compound, symmetry, case, functional, remark, result
"interface of PbTiO3 with CaHfO3, (001) orientation, at the in-plane lattice constant of Ba0.5Pb0.5TiO3", -, -, a dielectric-dependent hybrid+SOC, this method failed a lab check: barrier for electrons, Ec(CaHfO3) - Ec(PbTiO3) 2.85 eV
Y2Ti2O5S2, No. 139, -, r²SCAN+rVV10, -, density 4.28 g/cm^3; decomposition energy (negative if stable) -31 meV per atom; cohesive energy of the solid 6.78 eV atom⁻¹
Ti6NS2, C2/m, -, DFT-r2SCAN, -, stiffness matrix element C46 2.3 GPa
Ca2NiCuSn4, Amm2, -, DFT-r2SCAN, -, optical absorption per unit volume of a small spherical particle in water between 400 and 700 nm 15 μm²/μm³; optical absorption per unit volume of a small spherical particle in water between 700 and 1350 nm 7.8 μm²/μm³
InGaSe3, No. 36, -, r²SCAN+rVV10 and r²SCAN, -, stiffness matrix element C44 2.2 GPa; stiffness matrix element C55 26.1 GPa; stiffness matrix element C66 13.8 GPa
kesterite Ag2ZnGeS4, -, -, DFT-r2SCAN, -, Ge 4p PDOS per atom integrated over occupied states 2.1; S 3p PDOS per atom integrated over occupied states 4.9; barycentre of the filled part of the S 3p band referenced to the valence band edge Ev -3.10 eV
Ca3PN, No. 221, -, DFT-r2SCAN, -, mean Bader basin volume V_Bader of Ca 14.0 Å^3; mean Bader basin volume V_Bader of P 43.5 Å^3; mean Bader basin volume V_Bader of N 18.3 Å^3
YRh2Ir, No. 166, -, DFT-r2SCAN, -, lightness (L*) 83; CIELAB a* 3; b* value 2; chroma (C*ab) 3
melt-quenched amorphous Al2HfO5, -, Cl replacing O, DFT-HSE06, this method missed its lab check; a learned potential made the glass; only 2 of 6 sites gave a value, SD of vertical charge transition level from E_VBM across defect sites (q: 0 → +1) 0.64 eV; SD of vertical charge transition level from E_VBM across defect sites (q: 0 → -1) 0.28 eV; SD of vertical charge transition level from E_VBM across defect sites (q: -1 → 0) 0.42 eV
MnSiF6·6H2O, P-3, -, r²SCAN+U+rVV10, -, electron band mass 0.57 m_0
film of Pt2Si on CdZnTe2(001), -, -, DFT-r2SCAN, -, interfacial energy γ 0.95 J m⁻²
Ti3Pb, I4/mmm, -, DFT-r2SCAN, -, average volume per atom 18.5 Å3/atom